| Formula | Space group | Case | Functional | Remark | Result |
|---|---|---|---|---|---|
| CrCoRh | Cmcm, #63 | - | r²SCAN | - | quadrupole coupling size (Co) 14.8 MHz; highest NQR line (Co) 3.13 MHz; field gradient Vzz (Rh) -1.93 ×10²¹ V/m²; field gradient's asymmetry (Rh) 0.62 |
| RbBrCl2 | R-3m | neutral Rb vacancy, 48-atom cell | r²SCAN | - | calculated widest gap near the Fermi level 2.603 eV; calculated gap between filled and empty levels 0.000 eV |
| SnPbSSe | Cm, #8 | - | r²SCAN | - | energy of mixing from Pb2SSe and Sn2SSe in the C2/m structure -2.542 meV/atom |
| K₂CuMnCl₆ | I4/mmm, #139 | - | r2SCAN+U shifted to the HSE06 gap | - | refractive index at 589 nm (across c) 3.00; refractive index at 589 nm (along c) 2.63 |
| amorphous 88.3SiO₂·8.4P₂O₅·3.4Al₂O₃ | - | - | r²SCAN | a learned potential made the glass | static dielectric constant 3.853 |
| FePd₉Ag₂ | P4/mmm, #123 | - | r2SCAN+SOC | - | magnetic anisotropy constant -0.65 MJ/m³; magnetic anisotropy energy -0.74 meV per magnetic atom; spin magnetisation 0.36 T |
| V(CO3)2 | P21/c | - | r2SCAN+U | without LO-TO splitting | top optical phonon 1585 cm-1 |
| EuCu₆HfSb₆F₄₂ | R3̄, #148 | - | r²SCAN | - | density 4.25 g/cm³; energy above competing phases 82 meV/atom; cohesive energy 3.94 eV/atom |